Computed values

We ran r²SCAN+rVV10 on SeSr₃Te₂ (P-3m1) (calculated at 300 K) and found that its κph is 6.6 W/m-K, its phonon thermal conductivity of the isotopically pure crystal is 6.8 W/m-K, its lattice thermal conductivity of a polycrystal with 100 nm grains is 4.7 W/m-K, its thermal diffusivity of the lattice is 5.6 mm²/s, its isochoric heat capacity per unit volume is 1.17 MJ/(m³ K) and its specific-heat-weighted anharmonic phonon linewidth in percent of frequency is 0.85.

When interstitial Al in amorphous La2Si2O7 (mean over sites) is calculated with r²SCAN (remark: the same calculation in HSE06 failed its lab check; a learned potential made the glass), the transition level ε(3+/2+) measured from the VBM is 3.47 eV, the transition level ε(2+/+) measured from the VBM is 3.06 eV and the transition level ε(3+/+) measured from the VBM is 3.26 eV.

When Ce₂Ge₆Zn₃ (Cmcm) is calculated with r²SCAN, the maximum ρλ over the transport axes is 105 ×10⁻¹⁶ Ω m² and the transport spin polarization is -8 %.

When AsNaRbS₃ (C2/m) is calculated with r²SCAN+rVV10, the effective mass of electrons at an angle of 10° to [101] is 0.47 mₑ, the electron effective mass along the b axis is 0.60 mₑ and the effective mass of electrons at an angle of 9° to [10−1] is 3.3 mₑ.

We ran r²SCAN on La₂MgO₆Si (I4/m) (-2.4% (001) biaxial strain) (remark: without LO-TO splitting) and found that its top zone-centre optical mode is 809 1/cm.

We ran r²SCAN on CdMg₂O₃(33-1) surface (Cc) (outermost layer O, subsurface Mg₂CdO) and found that its average surface energy is 1.32 J/m2, its ESS − EV (filled surface states) is 0.33 eV and its mean direction-averaged surface stress (tensile positive) is -0.8 N/m.

We ran r²SCAN on MgO₆Ti₂Zn (R3) (calculated at 600 K) and found that its frequency at 50% cumulative lattice thermal conductivity is 73 1/cm and its frequency at 90% cumulative lattice thermal conductivity is 296 1/cm.

When copper(III) oxide (Fdd2) is calculated with r²SCAN, the average phonon frequency of the Cu atoms is 266 1/cm and the average phonon frequency of the O atoms is 474 1/cm.

We ran r²SCAN+rVV10 on HfSe₆Ta₂ (C2/m) and found that its monolayer thickness between outermost atomic centers is 3.31 Å, its monolayer strain on release from the crystal is 0.0 %, its bulk interlayer spacing is 6.26 Å and its nearest atom-pair distance across the interlayer gap is 3.65 Å.

We ran r²SCAN on CaIrMg (Pnma) and found that its calcium electric field gradient (Vzz) is 1.08 ×10²¹ V/m², its quadrupole asymmetry parameter for calcium is 0.01, its modulus of the calcium nuclear quadrupole coupling e²Qq/h is 1.07 MHz, its highest NQR transition frequency for Ca is 0.228 MHz, its magnesium electric field gradient (Vzz) is -0.60 ×10²¹ V/m² and its quadrupole asymmetry parameter for magnesium is 0.18.

When O₃PdSr₂ (Immm) is calculated with r²SCAN + spin-orbit coupling (remark: The undoped crystal's own electrons and holes change the coefficient by 10 μV/K or more up to 10¹⁹ per cm³ at 600 K and up to 10²⁰ at 900 K, and the second set's often at heavier doping and lower temperature too. Those values, of which some even have their sign reversed, hang on the gap, and on giving electrons and holes the same relaxation time. r2SCAN usually makes a gap too narrow. HSE06 gives these bands a gap of 2.03 eV), the electrical conductivity per relaxation time σ/τ of the undoped material at 300 K is 0.00021 ×10¹⁸ per Ω m s, the electrical conductivity per relaxation time σ/τ of the undoped material at 600 K is 0.14 ×10¹⁸ per Ω m s and the electrical conductivity per relaxation time σ/τ of the undoped material at 900 K is 1.4 ×10¹⁸ per Ω m s.

We ran r²SCAN on Na3AlH6 (Fm-3m) and found that its hull distance is 34 meV per atom, its cohesive energy Ec is 2.31 eV atom⁻¹ and its theoretical density is 1.49 g/cm³. In experiments on Na3AlH6 (P21/c), the density is 1.455 g/cm³.

When the (0001) surface of TiNb4S8 (P63/mmc) (ending in half a plane of Ti over 4 S) is calculated with r²SCAN, the average surface stress (fxx + fyy)/2 (positive in tension) is -0.3 N/m.

When a neutral Ti-on-Hf antisite (Ti_Hf) in Hf₂Si₂Ti (P4/mbm) (30 atoms/cell) is calculated with r²SCAN, the DOS within ~0.4 eV of EF is 0.731 states/eV per atom.

When mobile holes (h⁺) in AgFSeSr (P4/nmm) is calculated with r²SCAN + spin-orbit coupling, the thermopower at 600 K for a doping level of 1e+18 cm⁻³ is 658 μV K⁻¹, the thermopower at 600 K for a doping level of 1e+19 cm⁻³ is 461 μV K⁻¹, the thermopower at 600 K for a doping level of 1e+20 cm⁻³ is 270 μV K⁻¹ and the thermopower at 600 K for a doping level of 1e+21 cm⁻³ is 113 μV K⁻¹.

When a film of tetragonal W₂B (211) on cubic BaSnO₃ (100) is calculated with r²SCAN+rVV10, the closest atomic contact across the interface is 2.03 Å and the interfacial dipole shift is 1.14 eV.

When CaPt₅Si₂ (Immm) is calculated with r²SCAN, the incompressibility is 176 GPa.

When TlBe2VF8 (R-3) is calculated with HSE06, the largest sphere-integrated V moment magnitude is 1.56 μ_B.

When Ca2Ag (C2/m) is calculated with r²SCAN, the absorption cross section per unit volume of a small sphere in water from 400 to 700 nm is 66 μm²/μm³ and the absorption cross section per unit volume of a small sphere in water from 700 to 1350 nm is 4.2 μm²/μm³.

We ran r²SCAN on InPdSm (P-62m) and found that its temperature coefficient of resistance (TCR) at 300 K is 0.34 % per K, its resistivity ρ at T = 77 K is 14 micro-ohm cm, its 8 nm wire resistivity at 300 K along the best of three axes is 48 micro-ohm cm, its current-weighted electron mean free path at 300 K is 3.7 nm, its Drude scattering time τ at 300 K is 5.7 fs and its Wiedemann–Franz electronic thermal conductivity at 300 K is 11 W/m-K.

We ran MACE-MPA-0 (machine-learned potential) on BaSb₂Th (R-3m) and found that its volume is 38 Å³ per atom.

When Zr4TaN4 (I4/m) is calculated with PBEsol, the ΔHf is -1.7 eV atom⁻¹.

We ran r²SCAN on GdFe2Si2 (I4/mmm) and found that its intraband plasma frequency is 4.00 eV, its root mean square (RMS) electron velocity on the Fermi surface is 6.02 ×10⁵ m/s, its electrical resistivity times electron MFP is 20.7 ×10⁻¹⁶ Ω m², its lowest Drude plasma frequency is 3.51 eV, its Drude plasma energy (maximum over directions) is 4.84 eV and its best-axis ρλ is 16.0 ×10⁻¹⁶ Ω m².

We ran r²SCAN on Cu₂S₂Se₂SiZn (Fmm2) and found that its sulfur electric field gradient (Vzz) is 9.93 ×10²¹ V/m², its quadrupole asymmetry parameter for sulfur is 0.22, its modulus of the sulfur nuclear quadrupole coupling e²Qq/h is 16.7 MHz and its highest NQR transition frequency for S is 8.40 MHz.